We ran DFT (PBEsol) on YSc3Ge8 (yttrium scandium germanide) [C222] (remark: doubtful: the cell and its end members may not have kept one structure) and found that its ΔH_mix relative to YGe2 (I41/amd) and ScGe2 (I41/amd) is 12.96 meV per atom.